Crystal  Space group  Theory  Result
Tl2U2HfTe6  C2/m, No. 12  r²SCAN+rVV10  U-site μ_spin magnitude (incl. SOC) 2.54 Bohr magnetons; net μ_spin (SOC) 5.78 μB per formula unit
FeNiSi  Pnma, No. 62  DFT (r2SCAN)  density of states at the Fermi level 0.33 per eV per atom
Nb2Co  I4/mcm, No. 140  DFT (r2SCAN)  absorptive part of the interband relative permittivity at 0.5 eV 119; absorptive part of the interband relative permittivity at 0.75 eV 75; absorptive part of the interband relative permittivity at 1 eV 56; absorptive part of the interband relative permittivity at 1.25 eV 48; absorptive part of the interband relative permittivity at 1.5 eV 47; absorptive part of the interband relative permittivity at 2 eV 32
Zr4PdAl  I422, No. 97  DFT (r2SCAN)  width of the hyperbolic frequency range 0.00 eV; ⟨ε_2^inter⟩ (800–2500 nm) 60